Calculated properties

compound; symmetry; case; method; remark; result
TlRuHF6; P1, #1; -; r2SCAN; -; magnitude of the Ru spin magnetic moment with spin-orbit coupling 1.10 μ_B
InLaF6; Fm-3m, #225; (100) slab, F-terminated, with LaInF4 beneath, from the bulk band edges; HSE06; -; conduction band minimum below the vacuum level 3.75 eV
InScAg2O4; P-3m1, #164; at 600 K; r2SCAN; -; "size of cubic forces relative to harmonic forces in per cent for classical thermal motion 28; four-phonon scattering as a percentage of all scattering of heat-carrying phonons 18; 100 × κ_C/(κ_P + κ_C) 4"
Ti4SbN2S; P-6m2; (11-20) surface, 7.9 Å film; BLYP; -; work function 3.26 eV
NpMoO4(OH)2; P-1; -; r2SCAN; -; "VB effective density of states at 300 K 2.5e+20 per cm³; energy separation to the next valence band of the same spin 0.12 eV; absolute energy difference between the majority- and minority-spin VBMs 1.59 eV"
fcc Ag(100)/tetragonal LaOBr(001) interface; -; -; r²SCAN+rVV10; this method failed a lab check: work of separation; ideal work of separation 0.387 J/m^2
Bi4SeSTe4; C2/m; C2/m order with 100% unlike pairs; rev-vdW-DF2; -; "directional harmonic mean hole mass ⟨1/m_h*⟩⁻¹ 0.126 m₀; configurational energy (Pm ordering taken as zero) 0.283 meV/atom"
K3IBr2; P-3m1, #164; -; r²SCAN+rVV10; -; energy separation between the two highest valence bands 0.00 eV